Calculated properties

Calculations on a (0001)-oriented trigonal Y3Zr2N4 surface (P-3m1) with the study of a molecule's splitting in DFT (r2SCAN, on a path from the gas that only a learned potential relaxed) (remark: on (0001)) yield a r2SCAN activation energy for H2O dissociation from the gas phase of 0.00 eV.